Within EAM (force field), Cu3Au-type AuAg₃ is found to have a unit cell volume of 67.25 Å³, a number of atoms in the cell of 4 and a volume per atom of 16.81 Å³.

RbLiZnF6 [P312] was studied in r2SCAN, where its unit cell volume equals 138.7 Å³, its number of atoms in the cell equals 9 and its volume per atom equals 15.42 Å³.

Within PET-MAD-S 1.6 (machine-learned potential), CsSrH₂F [P4/mmm] is found to have a unit cell volume of 111.8 Å³ and a number of atoms in the cell of 5.

SnGe [P6₃mc] was studied in GFN1-xTB (tight binding), where its unit cell volume equals 113.1 Å³ and its number of formula units Z equals 2.

La₂AlTe [P4/mmm] was studied in r2SCAN, where its unit cell volume equals 135.1 Å³ and its number of atoms in the cell equals 4.

ScTiCu [P4/nmm] was studied in r2SCAN, where its unit cell volume equals 104.5 Å³ and its number of formula units Z equals 2.

Within r2SCAN+rVV10, AgTa₄S₈ [Pm] is found to have a unit cell volume (Z = 1) of 254.3 Å³ and a volume per atom of 19.56 Å³.

Within r2SCAN, TaNb₃V₆Al₂ [R3m] is found to have a unit cell volume (hexagonal axes) of 546.3 Å³ and a number of formula units Z of 3.